DFT results

Q: What does r2SCAN+U+rVV10 give for the lithium vanadium fluoride LiVF₆ in P2₁, monoclinic?
A: The energy barrier for interlayer sliding is 1.08 meV/Å² and the interlayer slip barrier (harder-to-shear interface if there are two) is 1.08 meV/Å².

Task: estimate the v2-sregTM result for the gallium selenide GaSe in Fm3̄m, cubic.
Answer: DOS within ~0.2 eV of EF 0.415 states/eV per atom and Fermi velocity averaged over the Fermi surface 9.639 10⁵ m/s

Task: estimate the r2SCAN result for Sc₂C₃N₆ in R3̄c, rhombohedral.
Answer: frequency of the strongest IR mode 2082 1/cm, integrated molar absorption coefficient of the strongest IR band 14810 km/mol, infrared intensity sum 23322 km/mol and highest polar LO phonon frequency 2270 1/cm

Task: estimate the r2SCAN+U result for VSrSi₂O₆ in C2/c, monoclinic.
Answer: rms displacement u_rms of Si along [100] at T = 298 K 0.060 Å, rms displacement u_rms of Si along [010] at T = 298 K 0.066 Å, square root of the c-axis mean-square displacement (MSD) of Si at 298 K 0.060 Å, rms displacement u_rms of O along [100] at T = 298 K 0.082 Å, rms displacement u_rms of O along [010] at T = 298 K 0.082 Å and square root of the c-axis mean-square displacement (MSD) of O at 298 K 0.079 Å

Q: What does r2SCAN give for La₂PtAuAl₆ intermetallic in P4mm, tetragonal?
A: The ε2 at 0.5 eV excluding the intraband (Drude) term is 36, the ε2 at 0.75 eV excluding the intraband (Drude) term is 49, the ε2 at 1 eV excluding the intraband (Drude) term is 33, the ε2 at 1.25 eV excluding the intraband (Drude) term is 28, the ε2 at 1.5 eV excluding the intraband (Drude) term is 31 and the ε2 at 2 eV excluding the intraband (Drude) term is 21.

Q: What does r2SCAN give for the calcium platinum oxide CaPt₃O₆ in Cmmm, orthorhombic (T/K = 300)?
A: The phonon thermal conductivity is 44 W/mK, the κ_lat without phonon-isotope scattering is 44 W/mK, the lattice thermal conductivity at a grain size of 100 nm is 18 W/mK, the phonon thermal diffusivity is 17 mm²/s, the ρc_v is 2.57 MJ/(m³ K) and the heat-capacity-weighted phonon–phonon linewidth in per cent of frequency is 0.57.

Task: estimate the r2SCAN+rVV10 result for the cesium rubidium potassium antimonide CsRb₄KSb₂ in P6̄m2, hexagonal.
Answer: E_hull 41 meV/atom, energy of cohesion 1.84 eV/atom, density ρ 3.26 g/cm^3 and formation energy E_f calculated with spin–orbit coupling (SOC) -0.513 eV/atom

Q: What does r2SCAN give for BeCu₂SiSe₄ in I4̄2m, tetragonal?
A: The energy separation ΔE to the next valence band is 0.00 eV.

Q: What does r2SCAN+D3(BJ) give for the vanadium platinum selenide VPt₂Se₆ in P3̄m1, trigonal (fixed VPt₂S₆ cell)?
A: The magnetization M is 0.14 μB per atom.

Task: estimate the r2SCAN result for Bi₂SmO₄Cl in P4/mmm, tetragonal (T/K = 300).
Answer: upper cut-off frequency enclosing 50% of the integrated spectral thermal conductivity κ(ω) for 100 nm grains 71 1/cm and upper cut-off frequency enclosing 90% of the integrated spectral thermal conductivity κ(ω) for 100 nm grains 325 1/cm

Q: What does r2SCAN-L give for Al₄SiC₄ in P6₃mc, hexagonal (biaxially strained by -2% in the (0001) plane)?
A: The directionally averaged hole effective mass (harmonic mean) is 1.070 m_e, the total energy per atom referenced to zero strain is 14.50 meV/atom and the average in-plane stress (σxx + σyy)/2 (tensile > 0) is -10.58 GPa.

Q: What does r2SCAN give for TiCuZn intermetallic in P6̄m2, hexagonal?
A: The ε2 at 3 eV excluding the intraband (Drude) term is 11 and the ε2 at 5 eV excluding the intraband (Drude) term is 13.

Q: What does r2SCAN give for Al₄InP₄Sb in R3m, rhombohedral (+3% strain along the [112̄0] axis, no transverse cell relaxation)?
A: The softest optical mode frequency at q = 0 (negative if unstable) is 44.18 1/cm.

Task: estimate the a dielectric-dependent hybrid + spin-orbit coupling result for the junction between LaLu₀.₅In₀.₅O₃ and LaScO₃, (001) orientation, at the in-plane lattice constant of LaScO₃ (remark: this method failed a lab check: barrier for electrons).
Answer: CBO (LaScO3 relative to LaLu0.5In0.5O3) -0.136 eV

Task: estimate the r2SCAN+rVV10 result for monolayer HfS2 on Co(10-10).
Answer: unrelaxed interfacial cleavage energy 1.41 J m⁻², height of the monolayer above the substrate surface 1.70 Å, contact work function 4.84 eV and E_vac(with sheet) − E_vac(without sheet) 0.149 eV

Q: What does r2SCAN+rVV10 give for the rubidium lanthanum promethium telluride Rb₃LaPm₂Te₆ in C2/m, monoclinic?
A: The nearest-neighbour bond length d(Pm–Te) is 3.18 Å, the nearest-neighbour bond length d(La–Te) is 3.23 Å and the nearest-neighbour bond length d(Rb–Te) is 3.60 Å.

Task: estimate the r2SCAN result for the yttrium palladium germanide Y₃Pd₂₀Ge₆ in Fm3̄m, cubic.
Answer: average QTAIM charge of Y 1.84 e, average QTAIM charge of Pd -0.41 e and average QTAIM charge of Ge 0.43 e

Q: What does r2SCAN give for the (100) surface plane of neptunium boride NpB₄ in P4/mbm, tetragonal (top layer NpB, then B)?
A: The γ_surf is 2.59 J m⁻².

Q: What does r2SCAN with HSE06's shift give for zinc indium tin oxide glass (Zn₀.₃₈In₀.₃₃Sn₀.₂₉O₁.₄₅₅) (remark: a learned potential made the glass)?
A: The real part of the refractive index at 633 nm is 2.122.

Q: What does r2SCAN with HSE06 band edges give for a vacant O site in 2H-ScCuO₂ (remark: further charges may be stable)?
A: The number of unpaired electrons in the +2 charge state is 0.00, the number of unpaired electrons in the +1 charge state is 1 and the number of unpaired electrons in the 0 charge state is 0.00.

Q: What does r2SCAN give for Pd₂Au₃Zn intermetallic in P1̄, triclinic?
A: The average Bader volume per Pd atom is 15.8 Å^3, the average Bader volume per Au atom is 17.7 Å^3 and the average Bader volume per Zn atom is 11.3 Å^3.

Q: What does r2SCAN+rVV10 give for the potassium strontium cerium selenide K₂SrCeSe₄ in P2/m, monoclinic (T/K = 600)?
A: The lattice thermal conductivity along the a axis within a single 100 nm grain is 1.5 W/mK, the single-grain lattice thermal conductivity κl (b axis, 100 nm grain) is 1.9 W/mK and the κL along c in a single 100 nm grain is 0.88 W/mK.

Task: estimate the r2SCAN result for CaY₂Ga₆ intermetallic in P6/mmm, hexagonal.
Answer: V/N 21.4 Å³/atom

Q: What does r2SCAN+rVV10 give for Ti₀.₅₉Al₀.₁₈Zr₀.₁₈Si₀.₀₅Ox glass (remark: a learned potential made the glass)?
A: The cv (harmonic, 100 K) is 0.219 kJ/(kg K), the cv (harmonic, 150 K) is 0.360 kJ/(kg K), the cv (harmonic, 200 K) is 0.475 kJ/(kg K), the cv (harmonic, 250 K) is 0.564 kJ/(kg K), the cv (harmonic, 300 K) is 0.631 kJ/(kg K) and the cv (harmonic, 400 K) is 0.720 kJ/(kg K).